| crystal | symmetry | system | theory | result |
|---|---|---|---|---|
| CrVO4-type TlPO4 | - | - | r2SCAN meta-GGA | S_vib(50 K) 13.8 J/(mol K); S_vib(100 K) 39.0 J/(mol K); S_vib(200 K) 84.0 J/(mol K); S_vib(298 K) 120.6 J/(mol K); S_vib(600 K) 203.4 J/(mol K); S_vib(1000 K) 273.6 J/(mol K) |
| triclinic Pd7PtCu4 | P-1 | - | r2SCAN meta-GGA | distance to the convex hull 23 meV atom⁻¹; cohesive energy of the solid 4.24 eV per atom; density of states at the Fermi level 1.09 per eV per atom; unrenormalised electronic heat capacity coefficient 31.0 mJ/(mol K²); mass per unit volume 11.86 g cm⁻³; formation energy with SOC -0.074 eV per atom |
| Pd | Fm-3m | (311) surface, 3.5 Å film | PBEsol+DMFT | Sommerfeld constant 6.667 mJ/(mol K²) |
| rhombohedral Ba2CuO2F | R-3m | - | r2SCAN meta-GGA | wavenumber of the lowest-lying optical phonon at the Brillouin zone centre (negative if imaginary) 48.85 cm^-1; directionally averaged linear coefficient of thermal expansion (CTE) at room temperature 15.46 ppm/K; thermodynamic Grüneisen parameter γth at room temperature 1.218; heat capacity at room temperature under constant pressure 135.42 J/(mol K); S at 298.15 K 202.20 J/(mol K) |
| AgInSnS4 | Imma | - | r2SCAN meta-GGA | isochoric molar heat capacity at 50 K 49.7 J/(mol K); isochoric molar heat capacity at 100 K 100.1 J/(mol K); isochoric molar heat capacity at 200 K 146.3 J/(mol K); isochoric molar heat capacity at 298 K 161.0 J/(mol K); isochoric molar heat capacity at 600 K 170.8 J/(mol K); isochoric molar heat capacity at 1000 K 173.6 J/(mol K) |
| MgTi2S4 | C2 | - | r2SCAN meta-GGA | distance to the convex hull 72 meV atom⁻¹; cohesive energy of the solid 4.85 eV per atom; density of states at the Fermi level 0.22 per eV per atom; unrenormalised electronic heat capacity coefficient 3.57 mJ/(mol K²); mass per unit volume 3.22 g cm⁻³ |
| rhombohedral Pb2SSe | R-3m | - | r2SCAN meta-GGA | wavenumber of the lowest-lying optical phonon at the Brillouin zone centre (negative if imaginary) 36.04 cm^-1; directionally averaged linear coefficient of thermal expansion (CTE) at room temperature 23.22 ppm/K; linear thermal expansion coefficient perpendicular to the c axis at room temperature 23.88 ppm/K; αc at room temperature 21.91 ppm/K; thermodynamic Grüneisen parameter γth at room temperature 2.637; heat capacity at room temperature under constant pressure 103.04 J/(mol K) |
| BaCrS3 | Cm | - | r2SCAN meta-GGA | distance to the convex hull 91 meV atom⁻¹; cohesive energy of the solid 4.32 eV per atom; density of states at the Fermi level 0.62 per eV per atom; unrenormalised electronic heat capacity coefficient 7.35 mJ/(mol K²); mass per unit volume 4.25 g cm⁻³ |
| cubic TiIrCuGa | F-43m | - | PBEsol+DMFT | Sommerfeld constant 8.276 mJ/(mol K²) |
| brownmillerite-type Sr2Co2O5 | Ima2 | - | r²SCAN+U | distance to the convex hull 28 meV atom⁻¹; density of states at the Fermi level 0.31 per eV per atom; unrenormalised electronic heat capacity coefficient 6.66 mJ/(mol K²); mass per unit volume 5.24 g cm⁻³ |
| orthorhombic ScFe6Zn6 | Immm | - | r2SCAN meta-GGA | distance to the convex hull 128 meV atom⁻¹; cohesive energy of the solid 3.15 eV per atom; density of states at the Fermi level 0.77 per eV per atom; unrenormalised electronic heat capacity coefficient 23.5 mJ/(mol K²); mass per unit volume 7.17 g cm⁻³ |
| HfRhPdIn | F-43m | - | r2SCAN meta-GGA | distance to the convex hull 36 meV atom⁻¹; cohesive energy of the solid 5.34 eV per atom; density of states at the Fermi level 0.57 per eV per atom; unrenormalised electronic heat capacity coefficient 5.40 mJ/(mol K²); mass per unit volume 12.18 g cm⁻³; formation energy with SOC -0.767 eV per atom |
| tetragonal Co2CrGa | P4/mmm | - | r2SCAN meta-GGA | distance to the convex hull 69 meV atom⁻¹; cohesive energy of the solid 3.97 eV per atom; density of states at the Fermi level 0.65 per eV per atom; unrenormalised electronic heat capacity coefficient 6.12 mJ/(mol K²); mass per unit volume 8.65 g cm⁻³ |
| monoclinic BiCdO2Cl | P21/m | - | r²SCAN+rVV10 | S_vib(50 K) 21.5 J/(mol K); S_vib(100 K) 56.5 J/(mol K); S_vib(200 K) 112.5 J/(mol K); S_vib(298 K) 153.5 J/(mol K); S_vib(600 K) 234.0 J/(mol K); S_vib(1000 K) 296.0 J/(mol K) |
| La3Ag2Sn4 | C2/m | - | r2SCAN meta-GGA | distance to the convex hull 22 meV atom⁻¹; cohesive energy of the solid 4.11 eV per atom; density of states at the Fermi level 0.38 per eV per atom; unrenormalised electronic heat capacity coefficient 8.10 mJ/(mol K²); mass per unit volume 7.28 g cm⁻³; formation energy with SOC -0.714 eV per atom |
| trigonal Hf2(CN2)N2 | P-3m1 | temperature: 300 | PET-OMAD, anharmonic (SCPH), at 300 K, on a structure that the potential relaxed and DFT didn't | SCPH atomic volume at room temperature using a machine learning interatomic potential 12.21 Å^3/atom; MLP-based SCPH phonon entropy Sph at room temperature 129.5 J/(mol K) |